DFT results

DFT (PBEsol) run on GaAl2B5N8 in Pm finished: volume of the conventional unit cell = 122.7 Å³, number of atoms in the cell = 16